compound & theory & remark & total thermal conductivity at 600 K [W m-1 K-1] \\
\hline
amorphous Zr67Cu28Al5 & DFT-r2SCAN & a learned potential made the glass; this method failed its lab check & 9.73 \\